compound; symmetry; theory; result
Ga4Cu8Mn2TiSc; I4/mmm; DFT-r2SCAN; "volume of the conventional unit cell (32 atoms) 431.1 Å³; volume per atom 13.47 Å³"
TaN; P6_3/mmc; PET-OMat-S (machine-learned potential); volume of the conventional unit cell (Z = 2) 43.00 Å³
V2S5; C2/m; DFT-PBEsol; "volume of the conventional unit cell 247.1 Å³; number of atoms in the cell 14"
K2GeAs2; Ibam; rev-vdW-DF2; "volume of the conventional unit cell 626.0 Å³; number of formula units Z 4; volume per atom 31.30 Å³"
CdBiO2Br; I4mm; r2SCAN+D3; volume of the conventional unit cell (Z = 2) 187.9 Å³
BeGeN2; Pna21; DFT-HSE06; volume of the conventional unit cell (16 atoms) 146.0 Å³
ordered MgHfSb0.25As0.75; Amm2; PET-OMat-S (machine-learned potential); "volume of the conventional unit cell 506.5 Å³; number of atoms in the cell 24"
TiCdAg2S4; I-42m; DFT-r2SCAN; "volume of the conventional unit cell 372.8 Å³; number of formula units Z 2"
Al2CTe; P-4m2; DFT-PBEsol; "volume of the conventional unit cell (4 atoms) 74.49 Å³; volume per atom 18.62 Å³"
Ga2Y; P6/mmm; SevenNet-0 (machine-learned potential); "volume of the conventional unit cell 63.52 Å³; number of atoms in the cell 3"
NiSi2; Fm-3m; RPBE; "volume of the conventional unit cell 163.7 Å³; number of formula units Z 4; volume per atom 13.64 Å³"
Zn2Au4MgCa; R-3m; DFT-r2SCAN; "volume of the conventional unit cell (hexagonal axes) 447.4 Å³; number of atoms in the cell 24; volume per atom 18.64 Å³"
Cr4Er2Li2O15; P1; r2SCAN+U; "volume of the conventional unit cell (Z = 1) 335.3 Å³; volume per atom 14.58 Å³"
TaAgFr2S4; C2; r2SCAN+rVV10; "volume of the conventional unit cell 524.0 Å³; number of formula units Z 2"
Sn2In4Ag2Au3Cu; Fmm2; DFT-r2SCAN; volume of the conventional unit cell (Z = 4) 1071 Å³
CrScFeYN4; P2_1/m; DFT-r2SCAN; "volume of the conventional unit cell 177.1 Å³; number of formula units Z 2"